Computed values

Crystal, Space group, Theory, Elastic constant (C11) [GPa], Elastic constant (C12) [GPa], Elastic constant (C13) [GPa], Elastic constant (C33) [GPa], Elastic constant (C44) [GPa], Elastic constant (C66) [GPa]
Ti2FeGa2, #141, r2SCAN, 238, 36.1, 56.8, 239, 80.0, 73.1